DFT results

trigonal AlSnSbO<sub>6</sub> (P-31c); r2SCAN (remark: without LO-TO splitting); highest phonon wavenumber at q = 0 (without LO–TO splitting) 776 cm-1
Sr2TeI2 (R-3m); LDA (remark: without LO-TO splitting); highest phonon wavenumber at q = 0 (without LO–TO splitting) 162 cm-1
monoclinic Sb<sub>4</sub>Se<sub>4</sub>Br<sub>3</sub>Cl (Cm); rVV10 (remark: without LO-TO splitting); highest phonon wavenumber at q = 0 (without LO–TO splitting) 210 cm-1
YIn(BO3)2 (R-3); r2SCANh (remark: without LO-TO splitting); highest phonon wavenumber at q = 0 (without LO–TO splitting) 1254 cm-1
tetragonal CsK<sub>4</sub>CuO<sub>2</sub>Se (P4/mmm); MACE-MPA-0 (machine-learned potential) (remark: without LO-TO splitting); highest phonon wavenumber at q = 0 (without LO–TO splitting) 625 cm-1
monoclinic Pb<sub>3</sub>SSe<sub>2</sub> (C2/c); optB88-vdW (remark: without LO-TO splitting); highest phonon wavenumber at q = 0 (without LO–TO splitting) 181 cm-1
rhombohedral CsClI<sub>6</sub> (R-3m); r2SCAN (remark: without LO-TO splitting); highest phonon wavenumber at q = 0 (without LO–TO splitting) 191 cm-1
tetragonal Ag<sub>3</sub>Cu (P4/mmm); PBEsol (remark: without LO-TO splitting); highest phonon wavenumber at q = 0 (without LO–TO splitting) 200 cm-1